DFT results

| crystal | space group | functional | result |
|---|---|---|---|
| CaCo₂Zn | R3m | DFT (r2SCAN) | average partial charge on calcium by Bader partitioning 1.39 e; average partial charge on cobalt by Bader partitioning -0.53 e; average partial charge on zinc by Bader partitioning -0.33 e |
| Sr₈Ga₂Al | C2/m | DFT (r2SCAN) | average partial charge on strontium by Bader partitioning 1.08 e; average partial charge on gallium by Bader partitioning -2.84 e; average partial charge on aluminum by Bader partitioning -2.97 e |
| ScZr₅Al₂ | Pbam | DFT (r2SCAN) | average partial charge on scandium by Bader partitioning 1.16 e; average partial charge on zirconium by Bader partitioning 0.32 e; average partial charge on aluminum by Bader partitioning -1.38 e |
| MnCo₃P₄ | Pm | DFT (r2SCAN) | average partial charge on manganese by Bader partitioning 0.61 e; average partial charge on cobalt by Bader partitioning 0.23 e; average partial charge on phosphorus by Bader partitioning -0.32 e |
| Sr₂PtAu₃Sn₄ | P-4m2 | DFT (r2SCAN) | average partial charge on strontium by Bader partitioning 1.46 e; average partial charge on platinum by Bader partitioning -1.12 e; average partial charge on gold by Bader partitioning -1.06 e; average partial charge on tin by Bader partitioning 0.35 e |
| Na₃SbO(PO₄)₂ | P2₁2₁2₁ | DFT (r2SCAN) | average partial charge on sodium by Bader partitioning 0.90 e; average partial charge on antimony by Bader partitioning 3.16 e; average partial charge on phosphorus by Bader partitioning 3.86 e; average partial charge on oxygen by Bader partitioning -1.51 e |
| PdRhTe₃ | Cmc2₁ | DFT (r2SCAN) | average partial charge on palladium by Bader partitioning -0.14 e; average partial charge on rhodium by Bader partitioning -0.19 e; average partial charge on tellurium by Bader partitioning 0.11 e |
| MnFeIrGe | Pmn2₁ | DFT (r2SCAN) | average partial charge on manganese by Bader partitioning 0.75 e; average partial charge on iron by Bader partitioning 0.27 e; average partial charge on iridium by Bader partitioning -1.21 e; average partial charge on germanium by Bader partitioning 0.19 e |